DFT results

Compound & Space group & System & Theory & Remark & Result & experiment \\
\hline
TcEuSrH6 & F-43m & - & r2SCAN meta-GGA & - & magnetisation 0.65 T & - \\
Al4CoRu2 & R-3m & -2% axial strain in the [11-20] direction & GGA-PBEsol & - & lowest optical phonon at the zone centre (negative if imaginary) 106.2 cm⁻¹ & - \\
SnNiTe4 & P2/m & - & GAM & - & density of states within about 0.4 eV of the Fermi level 0.538 states/eV per atom & - \\
GaAlInAs2Sb & P1 & - & r2SCAN meta-GGA & - & mean distance from Ga to its 4 nearest neighbours 2.539 Å & - \\
o'-P2O5 & Pnma & - & DD-RSH-CAM & - & computed band gap 10.28 eV & P2O5 (amorphous): optical gap 8.6 eV (UV absorption edge) \\
Ga3In2La3O12 & Ia-3d & - & HSE06 hybrid DFT & - & computed band gap 4.55 eV & - \\
Sn7Co2La3 & Cmmm & - & r2SCAN meta-GGA & - & magnetisation 0.055 T; spin polarisation at Fermi level -26 % & - \\
Ga2Au5Ag5 & C2/m & - & r2SCAN meta-GGA & - & permittivity at 633 nm (ε1) -18; permittivity at 633 nm (ε2) 10 & - \\
AlTi3B4 & Pmmm & - & GGA-PBEsol & - & lowest optical phonon at the zone centre (negative if imaginary) 215.7 cm⁻¹; electron-phonon coupling constant λ 0.268; electrons' mean free path at 300 K 8.678 nm & - \\
ZnHgCd2S3Se & Pm & - & HSE06 hybrid DFT & - & mean distance from Cd to its 4 nearest neighbours 2.570 Å; mean distance from Hg to its 4 nearest neighbours 2.575 Å & - \\
SrAuGe & Pmmm & - & r2SCAN meta-GGA & - & states at the Fermi level per eV per atom of its element (Sr 4d) 0.40; states at the Fermi level per eV per atom of its element (Au 5d) 0.083; states at the Fermi level per eV per atom of its element (Ge 4s) 0.036; states at the Fermi level per eV per atom of its element (Ge 4p) 0.58 & - \\
V3CaO8 & C2/m & - & r2SCAN meta-GGA & - & density 3.34 g/cm³; energy above competing phases 23 meV/atom; cohesive energy 5.99 eV/atom & - \\
CaO3 & Aea2 & - & r2SCAN meta-GGA & without LO-TO splitting & highest zone-center phonon frequency 928 cm-1 & - \\
α-manganese tetrafluoride & - & - & r2SCAN+U & - & net magnetic moment 0.00 μB/atom & - \\
Sn3Y2Te6 & C2/m & - & r2SCAN+rVV10 & - & shear modulus 24 GPa; Young's modulus 61 GPa & - \\
MgSeF6 & P21/c & - & r2SCAN meta-GGA & - & strongest infrared line 323 cm-1; strongest infrared line's intensity 1028 km/mol; total infrared intensity 3896 km/mol; highest polar longitudinal frequency 602 cm-1 & - \\